Calculated properties

r²SCAN predicts that AlSc6Zr (No. 65) has a ⟨V_Bader⟩(Sc) of 17.1 Å³, a ⟨V_Bader⟩(Zr) of 42.4 Å³ and a ⟨V_Bader⟩(Al) of 38.2 Å³.
r2SCAN+rVV10 gives Sr3Rh4Bi4 (I-43m) a ⟨V_Bader⟩(Sr) of 21.1 Å³, a ⟨V_Bader⟩(Rh) of 22.0 Å³ and a ⟨V_Bader⟩(Bi) of 33.0 Å³.
r²SCAN gives C2NO2Y6 (No. 12) a ⟨V_Bader⟩(Y) of 15.4 Å³, a ⟨V_Bader⟩(C) of 19.2 Å³, a ⟨V_Bader⟩(O) of 14.9 Å³ and a ⟨V_Bader⟩(N) of 16.5 Å³.
r2SCAN+rVV10 gives Ga2MnSTe3 (No. 1) a ⟨V_Bader⟩(Mn) of 16.5 Å³, a ⟨V_Bader⟩(Ga) of 16.6 Å³, a ⟨V_Bader⟩(Te) of 40.1 Å³ and a ⟨V_Bader⟩(S) of 30.3 Å³.
r2SCAN+rVV10 gives C28H36S2 (P-1) a ⟨V_Bader⟩(C) of 9.4 Å³, a ⟨V_Bader⟩(H) of 6.9 Å³ and a ⟨V_Bader⟩(S) of 24.0 Å³.
r²SCAN gives PdRu4Y5 (No. 123) a ⟨V_Bader⟩(Y) of 14.5 Å³, a ⟨V_Bader⟩(Ru) of 25.1 Å³ and a ⟨V_Bader⟩(Pd) of 25.3 Å³.
r²SCAN gives AlBiO3 (No. 160) a ⟨V_Bader⟩(Bi) of 16.8 Å³, a ⟨V_Bader⟩(Al) of 3.2 Å³ and a ⟨V_Bader⟩(O) of 12.0 Å³.
r2SCAN+U gives Mg2NiO3 (P-3m1) a ⟨V_Bader⟩(Mg) of 4.4 Å³, a ⟨V_Bader⟩(Ni) of 8.5 Å³ and a ⟨V_Bader⟩(O) of 12.7 Å³.
r2SCAN+U predicts that MgV2O2F6 (P1) has a ⟨V_Bader⟩(Mg) of 5.0 Å³, a ⟨V_Bader⟩(V) of 7.0 Å³, a ⟨V_Bader⟩(O) of 15.8 Å³ and a ⟨V_Bader⟩(F) of 16.0 Å³.
r2SCAN+rVV10 predicts that 2H-tantalum ditelluride has a ⟨V_Bader⟩(Ta) of 16.2 Å³ and a ⟨V_Bader⟩(Te) of 33.3 Å³.
r²SCAN predicts that RuTe2 (ruthenium ditelluride) (No. 205) has a ⟨V_Bader⟩(Ru) of 17.7 Å³ and a ⟨V_Bader⟩(Te) of 24.5 Å³.